amorphous 90.7SiO2-6.6Al2O3-2.7Ta2O5 (mol%) by DFT-r2SCAN (remark: a learned potential made the glass) → formation energy -2.916 eV/atom